Computed values

crystal & space group & functional & remark & magnetization M [μB per atom] \\
\hline
alpha-CsSO2F & Pnma & r2SCAN+rVV10 & - & 0.00 \\
VLiP2Se6 & C2 & r2SCAN+rVV10 & the magnetic order is undecided & 0.20 \\
VMnPd14 & P4/mmm & r2SCAN meta-GGA & - & 0.31 \\
BiLuNa2Te4 & Imma & r2SCAN+rVV10 & - & 0.00 \\
GdKSiS4 & P21 & r2SCAN+rVV10 & - & 0.00 \\
orthorhombic MnCaO3 & - & r2SCAN+U & - & 0.00 \\
elpasolite FeNaCs2Cl6 & - & r2SCAN+U+rVV10 & - & 0.00 \\
MoVPt2Se8 & P2 & rev-vdW-DF2 & - & 0.05 \\